Simulation summary

We ran r²SCAN + SOC on holes in the valence band of AgAsCaO$_4$ (Cmcm) and found that its S at carrier concentration 1e+18 cm⁻³ and T = 300 K is 685 uV/K, its S at carrier concentration 1e+19 cm⁻³ and T = 300 K is 487 uV/K, its S at carrier concentration 1e+20 cm⁻³ and T = 300 K is 293 uV/K and its S at carrier concentration 1e+21 cm⁻³ and T = 300 K is 127 uV/K.